r2SCAN gives CaIrInGa (C2/m) a states at the Fermi level of 0.48 per eV per atom. r2SCAN predicts that Zr3Co3Zn (Cmcm) has a states at the Fermi level of 0.62 per eV per atom. r2SCAN gives ZrPdSi (Pnma) a states at the Fermi level of 0.073 per eV per atom. r2SCAN gives SrRh₃BAs (Cmcm) a states at the Fermi level of 0.33 per eV per atom. r2SCAN gives LaAl₄ (Imma) a states at the Fermi level of 0.30 per eV per atom. r2SCAN gives Ba₄GaO (Pmn2₁) a states at the Fermi level of 0.56 per eV per atom. r2SCAN predicts that Ca₂Pt₂Au (Immm) has a states at the Fermi level of 0.33 per eV per atom. r2SCAN gives Zr₂Co₃Si (P6₃/mmc) a states at the Fermi level of 0.75 per eV per atom. r2SCAN+rVV10 predicts that Ba₃IrPt (R-3m) has a states at the Fermi level of 0.52 per eV per atom. r2SCAN gives Ba₂Au₃Ga₄Al (P-4m2) a states at the Fermi level of 0.47 per eV per atom. r2SCAN+rVV10 predicts that AuSn₂Bi (Cmcm) has a states at the Fermi level of 0.36 per eV per atom. r2SCAN+rVV10 gives YScC (P2₁/m) a states at the Fermi level of 0.43 per eV per atom. r2SCAN predicts that Fe4Rh (I4/m) has a states at the Fermi level of 0.44 per eV per atom. r2SCAN gives WMnPt₁₄ (P4/mmm) a states at the Fermi level of 0.98 per eV per atom. r2SCAN predicts that AgIn₅O₈ (F-43m) has a states at the Fermi level of 0.14 per eV per atom. r2SCAN gives Fe3Ni (P2/m) a states at the Fermi level of 0.59 per eV per atom.